formula; space group; system; functional; remark; result
trigonal Ba2CN2H2; P-3m1, #164; -; PBEsol; -; energy of formation -0.68 eV per atom
Co (0001)–Ga2O3 (100) (β-gallia type) interface; -; -; r2SCAN+rVV10 with HSE06 band edges; -; electron barrier 0.62 eV
trigonal copper palladium telluride (Cu2PdTe6); P-31m, #162; -; r2SCAN+rVV10; -; "shear modulus 25.8 GPa; Young's modulus 69.2 GPa; Poisson ratio 0.34; density 7.79 g/cm³; hydrostatic bulk modulus 72.2 GPa; universal anisotropy index 1.1"
zinc sulfide (ZnS); -; H_i diffusion, zinc-blende, q=+1; RPA+ on HSE06's orbitals; this method missed its lab check; migration barrier (in all three dimensions) 0.67 eV
monoclinic yttrium aluminum germanide (Y2Al2Ge3); C2/m, #12; -; r²SCAN; -; bulk modulus 76 GPa
Be4CdTe5; I-4m2; -; PET-OMAD-S (machine-learned potential); without LO-TO splitting; top optical phonon 517 cm⁻¹
triclinic C26H29NO6; P1, #1; -; HSE06; -; computed band gap 4.60 eV
orthorhombic Ba-In-Sn compound Ba2In3Sn4; Cmce, #64; -; r²SCAN; -; volume 30.6 Å³ per atom
monoclinic lithium titanium oxide (LiTi2O4); C2/m, #12; -; r²SCAN; -; "mean field temperature 218 K; Curie Weiss temperature -164 K"
rhombohedral Ni-Zn compound Ni3Zn2; R-3m, #166; -; r²SCAN; -; nearest neighbours (Ni–Zn) 2.44 Å
trigonal cesium chromium osmium oxide (CsCrOsO6); P312, #149; recoil-free γ-ray resonance absorption by osmium-189; r²SCAN; -; isomer shift against a source of ¹⁸⁹Ir (Os) -2.10 mm/s
trigonal ordered Ga0.75Al0.25Se0.625S0.375; P3m1, #156; P-for-S substitution (P_S) (site 2 of 3), 1 in 9; rVV10; doubtful; substitution energy 1.77 eV